First-principles data

BaLaFeO4 (#107) / SevenNet-0 (machine-learned potential) / unit cell volume (Z = 2) 213.2 Å³
rock-salt CeS / DFT-PBEsol / unit cell volume (8 atoms) 175.4 Å³ / volume per atom 21.92 Å³
ZnS (#156) / DFT-HSE06 / unit cell volume 399.3 Å³ / number of atoms in the cell 20 / volume per atom 19.96 Å³
CsAuC8 (#47) / r2SCAN+rVV10 / unit cell volume (Z = 1) 144.2 Å³
diaspore (AlO(OH)) (#62) / DFT-r2SCAN / unit cell volume (16 atoms) 117.3 Å³ / volume per atom 7.330 Å³
CdRhF6 (#148) / HISS / unit cell volume (hexagonal axes, Z = 3) 357.8 Å³
Cs2Hg3Pb2S8 (#2) / MACE-MPA-0 (machine-learned potential) / unit cell volume (15 atoms) 485.4 Å³ / volume per atom 32.36 Å³
rutile MgF2 (P42/mnm) / AM05 / unit cell volume (6 atoms) 68.37 Å³
SrCuO2 (#131) / r2SCAN+rVV10 / unit cell volume 107.2 Å³ / number of atoms in the cell 8 / volume per atom 13.40 Å³
B2AsP (#115) / HISS / unit cell volume (4 atoms) 49.58 Å³
Gd5Si3 (#193) / LAK / unit cell volume 420.5 Å³ / number of formula units Z 2
Au3Ag (I4/mmm) / DFT-HSE06 / unit cell volume (8 atoms) 140.5 Å³
Ra5Pb2Te4 (R-3m) / optB86b-vdW / unit cell volume (hexagonal axes) 1468 Å³ / number of atoms in the cell 33
C13H9N3O (#9) / r2SCAN+rVV10 / unit cell volume (104 atoms) 1023 Å³
Fe7NiB4 (#38) / SevenNet-l3i5 (machine-learned potential) / unit cell volume (Z = 2) 215.8 Å³
Ga3SbAs2 (#156) / PET-OMat-S+D3(BJ) (machine-learned potential) / unit cell volume (6 atoms) 149.4 Å³
Ru2Ni3Si10 (#139) / PET-OMat-S (machine-learned potential) / unit cell volume (30 atoms) 422.8 Å³
Y2TaNbSi2 (#115) / OFR2 / unit cell volume 122.0 Å³ / number of formula units Z 1 / volume per atom 20.34 Å³
In2Ga2PSbAs2 (#6) / PET-OMat-S (machine-learned potential) / unit cell volume 219.1 Å³ / number of formula units Z 1 / volume per atom 27.39 Å³
IrB2 (#59) / DFT-PBEsol / unit cell volume 56.42 Å³ / number of atoms in the cell 6
CaAlGa3O7 (#1) / MACE-MPA-0+D3(BJ) (machine-learned potential) / unit cell volume 322.7 Å³ / number of formula units Z 2 / volume per atom 13.45 Å³
FrTl2NbS4 (I-42m) / DFT-r2SCAN / unit cell volume 522.1 Å³ / number of atoms in the cell 16
Cu7AgP16 (P1) / DFT-r2SCAN / unit cell volume (24 atoms) 391.7 Å³
Sc3Se4 (Cmmm) / DFT-r2SCAN / unit cell volume (Z = 2) 318.9 Å³
15R-SiC (R3m) / DFT-HSE06 / unit cell volume (hexagonal axes) 308.4 Å³ / number of formula units Z 15
TiO2 (#181) / Buckingham (force field) / unit cell volume (9 atoms) 192.6 Å³
NaBaAgSnTe4 (#82) / rev-vdW-DF2 / unit cell volume 571.6 Å³ / number of formula units Z 2 / volume per atom 35.73 Å³
InGa3Al3As7 (#160) / DFT-PBEsol / unit cell volume (hexagonal axes, 42 atoms) 986.7 Å³
BaSrSn2S6 (P-6m2) / DFT-PBE / unit cell volume 267.1 Å³ / number of formula units Z 1
thortveitite-type Ni2As2O7 / PBE+U / unit cell volume 265.1 Å³ / number of atoms in the cell 22 / volume per atom 12.05 Å³
CaYAu2Sn2 (#164) / DFT-HSE06 / unit cell volume (Z = 1) 145.7 Å³
C11H10Cu2I2N2S (#2) / r2SCAN+rVV10 / unit cell volume (56 atoms) 702.2 Å³